Simulation summary

Crystal & Space group & Method & Result \\
\hline
double perovskite strontium magnesium molybdenum oxide & I4/m, #87 & PET-OMAD-S (machine-learned potential) & conventional cell volume (20 atoms) 243.7 Å³ \\
CsAgZrTe3 & Cmcm, #63 & r2SCAN+rVV10 & conventional cell volume 794.4 Å³; number of formula units Z 4; volume per atom 33.10 Å³ \\